Computed values

compound  symmetry  theory  n-type Fermi-level limit below the conduction band edge [eV]
orthorhombic HgCd₂S₃  Cmc2₁, orthorhombic  r2SCAN+rVV10 with HSE06 band edges  -0.46
1T-ZrS₂  -  r2SCAN+rVV10 with HSE06 band edges  -0.73